Computed values

We ran r²SCAN on Co1 N4 V1 Y2 [C2] and found that its ρ_calc is 5.61 g cm⁻³, its decomposition energy (negative if stable) is 188 meV per atom and its crystal binding energy relative to isolated atoms is 5.74 eV per atom.
When amorphous In0.53Si0.24Sn0.23O1.74 is calculated with r²SCAN+rVV10 (remark: a learned potential made the glass), the volumetric mass density is 5.715 g cm⁻³, the E is 95.8 GPa, the avg. CN of cations is 5.26, the average bond length is 2.033 Å and the ΔE_f is -2.07 eV per atom.
When amorphous Sb39As22Te39 is calculated with r²SCAN+rVV10 (remark: a learned potential made the glass), the volumetric mass density is 5.791 g cm⁻³, the E is 23.833 GPa, the average CN is 2.767, the average bond length is 2.800 Å and the ΔE_f is 0.058 eV per atom.
When Ca3 Cr1 O4 [Pmmm] is calculated with r²SCAN, the ρ_calc is 3.75 g cm⁻³ and the crystal binding energy relative to isolated atoms is 5.51 eV per atom.
When InMoO4(O2) [P21/m] is calculated with r²SCAN+rVV10, the ρ_calc is 3.93 g cm⁻³, the decomposition energy (negative if stable) is 143 meV per atom and the crystal binding energy relative to isolated atoms is 4.73 eV per atom.
When Ag1 Bi1 S1 Te1 [R3m] is calculated with HSE06, the ρ_calc is 7.687 g cm⁻³, the average nearest-neighbor distance is 2.880 Å, the a-axis lattice constant is 4.207 Å, the lattice parameter c is 20.14 Å and the average of the 6 shortest interatomic distances from the Ag site is 2.933 Å.
We ran r²SCAN on Cr1 Ta1 [Pm-3m] and found that its ρ_calc is 12.99 g cm⁻³, its crystal binding energy relative to isolated atoms is 5.64 eV per atom and its DOS at the Fermi level is 0.817 per eV per atom.
When amorphous Nb0.69Ti0.31O2.34 is calculated with r²SCAN+rVV10 (remark: a learned potential made the glass), the volumetric mass density is 4.190 g cm⁻³, the E is 78.804 GPa, the avg. CN of cations is 5.529, the average bond length is 1.953 Å and the ΔE_f is -2.967 eV per atom.
We ran r²SCAN+rVV10 on Se1 Sn1 [Fmm2] and found that its ρ_calc is 5.71 g cm⁻³. In experiments on Se1 Sn1 (orthorhombic, Pnma), the density is 6.18 g/cm³.
We ran r²SCAN+rVV10 on Sb2 Sr1 Zn2 [P-3m1] and found that its ρ_calc is 5.73 g cm⁻³, its decomposition energy (negative if stable) is -34 meV per atom and its crystal binding energy relative to isolated atoms is 2.77 eV per atom.
When L12 MnNi3 (+1% uniaxial strain along [110]) is calculated with r²SCAN, the ρ_calc is 8.549 g cm⁻³, the average nearest-neighbor distance is 2.508 Å, the shortest Mn nearest-neighbour distance is 2.508 Å, the longest Mn–neighbour distance in the first coordination sphere is 2.534 Å and the average transverse strain is -0.260 %.
When Be1 Se3 Te1 Zn3 [R3m] is calculated with r²SCAN, the ρ_calc is 5.183 g cm⁻³, the average nearest-neighbor distance is 2.431 Å, the a-axis lattice constant is 4.006 Å, the lattice parameter c is 39.41 Å and the average of the 4 shortest interatomic distances from the Be site is 2.408 Å.
We ran r²SCAN+U on Co1 Ga1 Nb1 O6 [P2/c] and found that its ρ_calc is 5.49 g cm⁻³ and its decomposition energy (negative if stable) is 88 meV per atom.
We ran r²SCAN+rVV10 on amorphous Ge34Si31Se35 (remark: a learned potential made the glass) and found that its volumetric mass density is 4.071 g cm⁻³, its E is 50.574 GPa, its average CN is 3.290, its average bond length is 2.396 Å and its ΔE_f is -0.071 eV per atom.
We ran r²SCAN on Nb1 Sn2 [I4/mcm] and found that its ρ_calc is 8.142 g cm⁻³, its average nearest-neighbor distance is 2.903 Å, its a-axis lattice constant is 6.955 Å, its lattice parameter c is 5.571 Å and its smallest separation between any tin atom and another atom is 2.961 Å. Measurements on Nb1 Sn2 (Fddd) find a density of 8.08 g/cm³.
When Bi3 Mn4 O14 Y1 [R32] is calculated with r²SCAN+U, the ρ_calc is 7.45 g cm⁻³.
When LiRh2In [Fm-3m] is calculated with r²SCAN, the ρ_calc is 9.224 g cm⁻³, the average nearest-neighbor distance is 2.675 Å, the a-axis lattice constant is 6.179 Å and the average of the 8 shortest interatomic distances from the In site is 2.675 Å.
We ran r²SCAN on In5 Sr1 V3 [Ibca] and found that its ρ_calc is 6.57 g cm⁻³, its decomposition energy (negative if stable) is 47 meV per atom, its crystal binding energy relative to isolated atoms is 3.30 eV per atom and its DOS at the Fermi level is 0.42 per eV per atom.
When Ba1 O9 Sr2 Zr3 [P4/mmm] is calculated with HSE06, the ρ_calc is 5.633 g cm⁻³, the average nearest-neighbor distance is 2.241 Å, the a-axis lattice constant is 4.155 Å, the lattice parameter c is 12.47 Å and the average of the 6 shortest interatomic distances from the Zr site is 2.078 Å.
When Hf3 O13 Pb3 Sr1 Te1 [R3m] (no spin) is calculated with r²SCAN, the ρ_calc is 8.58 g cm⁻³ and the crystal binding energy relative to isolated atoms is 5.83 eV per atom.
We ran r²SCAN+rVV10 on Co4 Hg1 Te4 [I4/mmm] and found that its ρ_calc is 7.70 g cm⁻³, its decomposition energy (negative if stable) is 156 meV per atom, its crystal binding energy relative to isolated atoms is 3.39 eV per atom and its DOS at the Fermi level is 0.62 per eV per atom.
We ran r²SCAN on Mo2 O4 Zn1 [Fd-3m] (-1.5% uniaxial strain along [110]) and found that its ρ_calc is 6.877 g cm⁻³, its average nearest-neighbor distance is 1.947 Å, its shortest O nearest-neighbour distance is 1.879 Å, its longest O–neighbour distance in the first coordination sphere is 2.115 Å and its average transverse strain is 0.649 %.
We ran r²SCAN on Ge1 In1 Ni1 [Cmce] and found that its ρ_calc is 8.03 g cm⁻³, its decomposition energy (negative if stable) is 69 meV per atom, its crystal binding energy relative to isolated atoms is 3.76 eV per atom and its DOS at the Fermi level is 0.32 per eV per atom.
We ran r²SCAN+rVV10 on Au4 F1 P2 Y1 [Pmmn] and found that its ρ_calc is 10.57 g cm⁻³, its decomposition energy (negative if stable) is 294 meV per atom, its crystal binding energy relative to isolated atoms is 4.26 eV per atom and its DOS at the Fermi level is 0.30 per eV per atom.